Computed values

## Cs2LiAlP2 in Ibam
r2SCAN+rVV10 results
electron effective mass along a: 0.51 m₀
me*[001]: 0.52 m₀
effective electron mass in the b direction: 3.4 m₀

## BaPdTeO6 in P312
DFT (r2SCAN) results
electron effective mass in the ab plane: 1.6 m₀
me*[001]: 7.0 m₀

## BaMg2As2 in I4/mmm
r2SCAN+rVV10 results
electron effective mass in the ab plane: 0.32 m₀
me*[001]: 0.35 m₀

## SrVAsO6 in P-31c
DFT (r2SCAN) results
electron effective mass in the ab plane: 0.95 m₀

## C21H18O7 in P1
r2SCAN+rVV10 results
electron effective mass me* at 10° from a: 10 m₀
conduction-band effective mass at 16° to the b direction: 20 m₀

## Li2Ta4O11 in R-3c
DFT (r2SCAN) results
electron effective mass in the ab plane: 1.7 m₀
me*[001]: 1.1 m₀

## LiPuCl6 in P-31m
r2SCAN+rVV10 results
electron effective mass in the ab plane: 17 m₀
me*[001]: 20 m₀

## Li2CePrO2Se2 in P4mm
DFT (r2SCAN) results
electron effective mass in the ab plane: 3.6 m₀

## NaPbRhF6 in P42nm
DFT (r2SCAN) results
electron effective mass in the ab plane: 3.9 m₀
me*[001]: 14 m₀

## Na3La2YSe6 in C2/m
r2SCAN+rVV10 results
effective electron mass in the b direction: 0.51 m₀
me* (⊥ ab): 0.56 m₀
electron effective mass along a: 0.73 m₀

## LiYOTe in P4/nmm
DFT (r2SCAN) results
electron effective mass in the ab plane: 1.2 m₀
me*[001]: 0.83 m₀

## Eu2IrH5 in I4mm
DFT (r2SCAN) results
electron effective mass in the ab plane: 1.1 m₀
me*[001]: 0.89 m₀

## MgTeCl6 in C2/m
r2SCAN+rVV10 results
electron effective mass along [101]: 0.40 m₀
electron effective mass along [10−1]: 2.3 m₀
effective electron mass in the b direction: 6.8 m₀

## Mg4MnSe5 in I-4
r2SCAN+rVV10 results
electron effective mass in the ab plane: 0.26 m₀
me*[001]: 0.25 m₀

## BaMg2FeH8 in P-3m1
DFT (r2SCAN) results
electron effective mass in the ab plane: 0.83 m₀
me*[001]: 0.72 m₀

## Tl2Ag2US4 in C2/m
DFT (r2SCAN) results
effective electron mass in the b direction: 2.7 m₀
electron effective mass at 20° from [101]: 2.8 m₀
electron effective mass at 7° from [10−1]: 3.7 m₀

## Ba3ScAs3 in P21/c
r2SCAN+rVV10 results
effective electron mass in the b direction: 0.98 m₀
me* (⊥ ab): 1.2 m₀
electron effective mass along a: 2.8 m₀

## Cu2TiSe3 in C2/m
DFT (r2SCAN) results
effective electron mass in the b direction: 0.62 m₀
electron effective mass at 14° from [101]: 1.4 m₀
me* at 29° from c: 8.5 m₀

## BaCaTa2O7 in Immm
DFT (r2SCAN) results
effective electron mass in the b direction: 0.37 m₀
electron effective mass along a: 0.41 m₀

## Li2CaRuCl8 in P-1
r2SCAN+rVV10 results
me* at 5° from c: 43 m₀

## C14H7Cl2FN2O3 in P-1
r2SCAN+rVV10 results
conduction-band effective mass at 4° to the b direction: 2.0 m₀
electron effective mass at 11° from the normal to the bc plane: 41 m₀

## HoAuO3 in P21/m
DFT (r2SCAN) results
effective electron mass in the b direction: 0.89 m₀
electron effective mass at 11° from [10−1]: 0.95 m₀
electron effective mass at 20° from the normal to the bc plane: 2.3 m₀

## K6V3Cl14 in P3
r2SCAN+U+rVV10 results
electron effective mass in the ab plane: 14 m₀
me*[001]: 1.3 m₀

## BaDy2CoO5 in Pnma
r2SCAN+U results
me*[001]: 4.3 m₀
effective electron mass in the b direction: 5.1 m₀
electron effective mass along a: 6.3 m₀

## ZrOSe in P4/nmm
DFT (r2SCAN) results
electron effective mass in the ab plane: 0.35 m₀
me*[001]: 1.0 m₀

## Pb2VO2(SeO3)2Cl in P21
DFT (r2SCAN) results
effective electron mass in the b direction: 0.81 m₀
electron effective mass along a: 13 m₀

## SrSeO4 in I41/amd
DFT (r2SCAN) results
electron effective mass in the ab plane: 0.55 m₀
me*[001]: 0.54 m₀

## LaYO3 in C2
DFT (r2SCAN) results
effective mass of electrons at an angle of 6° to the normal of the ab plane: 0.72 m₀
conduction-band effective mass normal to that direction: 0.67 m₀

## AgInSnSe4 in I-4
r2SCAN+rVV10 results
electron effective mass in the ab plane: 0.14 m₀
me*[001]: 0.18 m₀

## MgMn2(PO4)2 in Amm2
r2SCAN+U results
effective electron mass in the b direction: 0.46 m₀
me*[001]: 0.48 m₀
electron effective mass along a: 0.49 m₀

## C-type RhP3O9 in Cc
DFT (r2SCAN) results
effective electron mass in the b direction: 15 m₀
electron effective mass at 6° from the normal to the bc plane: 19 m₀
me* at 6° from c: 36 m₀

## BeSnP2 in I-42d
DFT (r2SCAN) results
electron effective mass in the ab plane: 0.25 m₀
me*[001]: 1.9 m₀